Calculated properties

Q: What does r2SCAN+rVV10 give for the (001) surface of As1 Se2 [C2/m] (top layer Se, then AsSe)?
A: The mean tensile surface stress τ (in-plane average) is 0.3 N/m.